Calculations on LiMg6MnO8 in P4/mmm with DFT (r2SCAN) (remark: the magnetic order is undecided) yield a maximum on-site magnetic moment of 3.32 μ_B, a volume magnetization μ_0M of 0.32 T, an absolute spin polarisation at the Fermi level of 100 % and an energy change from FM to the most stable non-FM ordering of 0.0 meV per magnetic atom.
In the lab, Fe2N (phase not stated) shows a density of 7.08 g/cm³ (X-ray density). With DFT (r2SCAN), we obtain for triclinic Fe₂N in P1̄ a calculated density of 6.81 g/cm^3, a signed distance to the hull of all other phases (positive above) of 88 meV atom⁻¹, a cohesive energy per atom of 4.73 eV/atom and a Fermi-level density of states of 0.47 per eV per atom.
With rev-vdW-DF2, we obtain for AlB2-type NbB₂ in P6/mmm (at a pressure of 6 GPa) a mean atomic volume of 9 Å^3/atom.
With DFT-PBE, we obtain for the (11-20) surface of hexagonal-diamond Ge in P63/mmc (4.1 Å film, hydrogen-capped) a nucleus-to-nucleus film thickness excluding hydrogen atoms of 1.930 Å and a minimum interatomic distance excluding H atoms of 2.450 Å.
Calculations on triclinic KB₄F₁₃ in P1 with DFT (r2SCAN) yield an E_form of -3.1 eV/atom.
With VASP (PBEsol with hybrid band edges), we obtain for a crystal of ZnO with lithium doping of 10^15 per cm³, thermally annealed at 750 °C following 800 °C growth at anion share 1 under hydrogen at 10^−1 bar (remark: hydrogen from H2 or its compound with the anion, whichever gives it the lower chemical potential) a Fermi level E_F at room temperature of 0.481 eV, a log10 of the compensating charge density in e/cm³ of 14.92, a log10 concentration at the solubility limit (at./cm³) of 20.05 and a dopant supersaturation of -1.02 eV.
With hybrid DFT (HSE06), we obtain for tetragonal RbCaSb in P4/nmm a theoretical minimum direct band gap of 2.404 eV.
With r²SCAN+rVV10, we obtain for trigonal Li₂LuScTe₄ in P3̄m1 a mean atomic volume of 26 Å^3/atom.